{"formula": "SnPt2CsGe", "sg": "I4mm, #107", "xc": "DFT (PBEsol)", "B_0 [GPa]": 42}
{"formula": "Nb4AgS8", "sg": "R3m, #160", "xc": "r2SCAN+rVV10", "B_0 [GPa]": 58}
{"formula": "BiSc2Se", "sg": "P6_3/mmc, #194", "xc": "r2SCAN meta-GGA", "B_0 [GPa]": 73}
{"formula": "zinc silicon diarsenide", "sg": "R3m, #160", "xc": "r2SCAN meta-GGA", "B_0 [GPa]": 70}
{"formula": "C7H6CoN4", "sg": "C2/c, #15", "xc": "r2SCAN+rVV10", "B_0 [GPa]": 20}
{"formula": "Cu4IrTa", "sg": "F-43m, #216", "xc": "optB88-vdW", "B_0 [GPa]": 227}
{"formula": "hexavanadium tridecaoxide", "sg": "C2/m, #12", "xc": "BLYP, Reuss's bound, as under hydrostatic pressure", "B_0 [GPa]": 113}
{"formula": "Pd4TiY3Sb4", "sg": "P-43m, #215", "xc": "r2SCAN meta-GGA", "B_0 [GPa]": 98}
{"formula": "SnBa3O", "sg": "Imma, #74", "xc": "r2SCAN+rVV10", "B_0 [GPa]": 42}
{"formula": "strontium oxyorthosilicate", "sg": "P-43m, #215", "xc": "rigid-ion Morse (force field)", "B_0 [GPa]": 72}
{"formula": "Zn2Ca2Sr", "sg": "Cmmm, #65", "xc": "r2SCAN meta-GGA", "B_0 [GPa]": 25}
{"formula": "PtBa2Ge3", "sg": "P6/mmm, #191", "xc": "r2SCAN meta-GGA", "B_0 [GPa]": 56}
{"formula": "Be3LaP3", "sg": "Pnma, #62", "xc": "r2SCAN meta-GGA", "B_0 [GPa]": 89}
{"formula": "NiLa4SrS4", "sg": "Cmcm, #63", "xc": "DFT (PBEsol)", "B_0 [GPa]": 70}
{"formula": "tetragonal tungstic oxide", "sg": "P4/nmm, #129", "xc": "r2SCAN meta-GGA", "B_0 [GPa]": 176, "measured": "WO3 (P21/c): bulk modulus 27 GPa"}
{"formula": "Ca2PtSnO6", "sg": "P21/c", "xc": "r2SCAN meta-GGA", "B_0 [GPa]": 175}